First-principles data

r²SCAN run on Ag2FeGeS4 (I-4) finished: elastic constant (C11) = 81.3 GPa, elastic constant (C12) = 58.5 GPa, elastic constant (C13) = 56.8 GPa, elastic constant (C33) = 78.7 GPa, elastic constant (C44) = 22.9 GPa, elastic constant (C66) = 29.1 GPa
r²SCAN run on Ca6RhAu2 (P-62m) finished: electrons per atom (filled shells, Rh 4d) = 9.1, band centre from the Fermi level (filled shells, Rh 4d) = -1.92 eV, electrons per atom (filled shells, Au 5d) = 9.9, band centre from the Fermi level (filled shells, Au 5d) = -4.73 eV
r²SCAN run on Tl3Cu2Cl4F2 (I4/mmm) finished: states at Fermi level with spin-orbit coupling = 0.11 per eV per atom
r²SCAN+U run on CaFeSi4O10 (P4/ncc) finished: other spins edge below the valence band top = 0.31 eV, other spins edge above the conduction band bottom = 0.15 eV
r²SCAN run on Ba2NdCu2NbO8 (P4/mmm) (remark: 4f levels left out) finished: energy above hull = 0.0 meV/atom, density = 6.77 g/cm³, net moment without 4f moments = 0.00 μB per formula unit
r²SCAN run on LaRuZn4 (Pmma) finished: volume = 18.3 Å³/atom
r²SCAN run on Cd6TiO8 (Fm-3m) finished: mean Bader basin volume (Cd) = 14.5 Å³, mean Bader basin volume (Ti) = 6.8 Å³, mean Bader basin volume (O) = 13.3 Å³
r²SCAN+U run on BaSr4Fe5O15 (P4/mmm) finished: nearest neighbours (Fe–O) = 1.90 Å, nearest neighbours (Sr–O) = 2.70 Å, nearest neighbours (Ba–O) = 2.74 Å
r²SCAN run on olivine-type NaGdGeO4, at T = 600 K finished: median free path (heat carriers) = 13 nm, median speed (heat carriers) = 2.5 km/s, median lifetime (heat carriers) = 5.0 ps
HSE run on Pd10SeS7 (P1), +2% uniaxial strain parallel to [010] finished: calculated band gap = 0.00 eV
DFT-LDA run on R-Nb2O5, -0.75% (100) biaxial strain finished: hole mass (harmonic mean over directions) = 1.867 m_e
r²SCAN run on Sr2Pd2Pt (C2/c) finished: interband ε2 (0.5 eV) = 40, interband ε2 (0.75 eV) = 24, interband ε2 (1 eV) = 23, interband ε2 (1.25 eV) = 20, interband ε2 (1.5 eV) = 18, interband ε2 (2 eV) = 14
r²SCAN+rVV10 run on Cs5RbCl6 (C2/m) finished: energy above hull = 36 meV/atom, cohesive energy = 3.34 eV/atom, density = 3.30 g/cm³
HSE06 with spin–orbit coupling run on AgBiZnO4 (Imma), holes in the valence band finished: highest power factor over relaxation time (300 K) = 16 ×10¹⁰ W/(m K² s), highest power factor over relaxation time (600 K) = 21 ×10¹⁰ W/(m K² s), highest power factor over relaxation time (900 K) = 21 ×10¹⁰ W/(m K² s)
r²SCAN run on Ni3PdPt3 (R-3) finished: formation energy = -0.06 eV/atom
r²SCAN run on Ba2SrAl2Si2 (Immm) finished: formation energy = -0.47 eV/atom
r²SCAN with HSE06 band edges run on wurtzite ZnSe (P63mc), interstitial Se finished: zero phonon line (electron capture at charge +1) = 1.96 eV, relaxation energy (electron capture at charge +1) = 0.29 eV, mean phonon energy (electron capture at charge +1) = 23 meV, lower bound on the Huang Rhys factor (electron capture at charge +1) = 12.5, classical barrier to nonradiative capture (electron capture at charge +1) = 2.45 eV, emission peak if radiative (electron capture at charge +1) = 1.67 eV
r²SCAN+rVV10 run on MgInGaSe4 (I-4) finished: isochoric specific heat at 298 K = 0.313 J/(g K)
r²SCANh run on BaTaNbO6 (P63) (remark: without LO-TO splitting) finished: highest zone-center phonon frequency = 795 cm-1
HSE run on CoNi5 (P4/mmm), +1.5% biaxial strain in the (001) plane finished: calculated band gap = 0.00 eV
r²SCAN+rVV10 run on orthorhombic CaZrO3(100) grown on rhombohedral BiFeO3(11-20) finished: shortest distance across = 2.00 Å
r²SCAN run on Cu3VSe4 (P-43m), at 300 K finished: frequency below which heat is carried (50%) = 42 cm-1, frequency below which heat is carried (90%) = 68 cm-1
r²SCAN+rVV10 run on BaPdPtBi2 (P2_1/m) finished: states at the Fermi level per eV per atom of its element (Ba 5d) = 0.43, states at the Fermi level per eV per atom of its element (Pd 4d) = 0.37, states at the Fermi level per eV per atom of its element (Pt 5d) = 0.31, states at the Fermi level per eV per atom of its element (Bi 6s) = 0.048, states at the Fermi level per eV per atom of its element (Bi 6p) = 0.57
r²SCAN run on BaCaPtAs2 (Pnma) finished: net magnetic moment = 0.00 μB/atom
MACE-MPA-0 (machine-learned potential) run on MnPd4Ni (P-1) finished: formation energy = -0.13 eV/atom
r²SCAN+rVV10 with HSE06 band edges run on monolayer GeSe on an Au(100) electrode (remark: this method failed a lab check: a barrier's change between two contacts, against spectra) finished: electron barrier = 0.957 eV, hole barrier = 0.913 eV
HSE run on Sr2ZrIrO6 (P2_1/c) finished: calculated least direct gap = 1.24 eV
r²SCAN run on Hf2MoB2 (P4/mbm) finished: volume = 13.3 Å³/atom
r²SCAN run on RbTcO3 (P-1) (remark: With all its spins parallel, the crystal lies 35 meV per spin above this order in r2SCAN, which is far less than in the model. So its spins don't follow the model, and none of these values can be relied on) finished: Curie Weiss temperature = -487 K
r²SCAN shifted to the HSE06 gap run on LaRhF6 (R-3) finished: refractive index at 589 nm (across c) = 1.60, refractive index at 589 nm (along c) = 1.63
r²SCAN run on D024 HfPd3 (P63/mmc) finished: plasma frequency = 2.94 eV, rms Fermi velocity = 5.85 ×10⁵ m/s, resistivity times mean free path = 36.7 ×10⁻¹⁶ Ω m², lowest plasma frequency = 2.74 eV, highest plasma frequency = 3.31 eV, resistivity times mean free path along best axis = 26.7 ×10⁻¹⁶ Ω m²
r²SCAN+rVV10 run on VW4Se10 (R3m), at T = 600 K finished: frequency below which heat is carried (50%) = 75 cm-1, frequency below which heat is carried (90%) = 107 cm-1